Simulation summary

Q: What does PBEsol give for CrTiHfN3 in I4mm, tetragonal?
A: The unit cell volume (Z = 2) is 119.3 Å³.

Q: What does PBE give for ordered Mg0.5Cd0.25Zn0.25Se in P4mm, tetragonal?
A: The cell volume (8 atoms) is 170.8 Å³.

Q: What does r2SCAN give for CuMnSeI in Cc, monoclinic?
A: The volume of the conventional unit cell (Z = 4) is 423.4 Å³.

Q: What does PET-OMat-S (machine-learned potential) give for NbTiC2 in R-3m?
A: The unit-cell volume (hexagonal axes, Z = 3) is 129.8 Å³ and the volume per atom is 10.82 Å³.